Calculated properties

Q: What does r2SCAN+rVV10 give for CrTiNb2O8 (Imm2)?
A: The density is 5.23 g/cm³ and the cohesive energy is 6.68 eV/atom.

Task: estimate the r2SCAN+rVV10 result for La2O(IO3)(IO4) (Pc).
Answer: density 6.05 g/cm³, energy above competing phases 56 meV/atom and cohesive energy 4.72 eV/atom

Q: What does r²SCAN give for BaYMgO2(BO3) (No. 100)?
A: The density is 5.18 g/cm³, the energy above competing phases is 61 meV/atom and the cohesive energy is 6.33 eV/atom.

Task: estimate the GGA-PBEsol result for LiAg (No. 187).
Answer: density 6.045 g/cm³, mean distance to the nearest neighbour 2.760 Å, lattice constant a 2.874 Å, lattice constant c 4.410 Å and mean distance from the Ag site to its 12 nearest neighbours 2.817 Å
In experiments on LiAg (CsCl type, Pm-3m), the density is 5.99 g/cm³.

Task: estimate the GGA-PBEsol result for AlAg (No. 166).
Answer: density 6.909 g/cm³, mean distance to the nearest neighbour 2.769 Å, lattice constant a 2.918 Å, lattice constant c 13.18 Å and mean distance from the Ag site to its 12 nearest neighbours 2.844 Å

Task: estimate the r²SCAN result for Ba3FeRu2O9 (No. 194).
Answer: density 6.71 g/cm³, energy above competing phases -33 meV/atom, cohesive energy 5.42 eV/atom and states at Fermi level 0.20 per eV per atom

Q: What does r2SCAN+rVV10 give for SiS2-type BeCl2?
A: The density is 2.04 g/cm³ and the cohesive energy is 3.86 eV/atom.
Experimentally, BeCl2 (Ibam) has a density of 1.899 g/cm³ (α' (metastable, orthorhombic body-centred, SiS2 type)). Experimentally, BeCl2 (phase not stated) has a cohesive energy of 1058.1 kJ/mol, or 3.6555 eV per atom (298 K, enthalpy of atomisation at 298.15 K).

Task: estimate the r²SCAN result for Rh6BeAs4 (P-6m2).
Answer: density 9.25 g/cm³, energy above competing phases 94 meV/atom, cohesive energy 4.83 eV/atom and states at Fermi level 0.42 per eV per atom

Q: What does r²SCAN give for CsAlGe3O8 (P-1)?
A: The density is 4.67 g/cm³, the energy above competing phases is 35 meV/atom and the cohesive energy is 5.11 eV/atom.

Task: estimate the r²SCAN result for Li3Nb2B6 (No. 187).
Answer: density 3.61 g/cm³, cohesive energy 5.50 eV/atom and states at Fermi level 0.27 per eV per atom

Q: What does GGA-PBE give for perovskite BaZrS3?
A: The density is 4.27 g/cm³, the energy above competing phases is -18 meV/atom and the cohesive energy is 5.31 eV/atom.

Task: estimate the r²SCAN result for LiLaS2 (No. 62).
Answer: density 3.96 g/cm³ and cohesive energy 5.00 eV/atom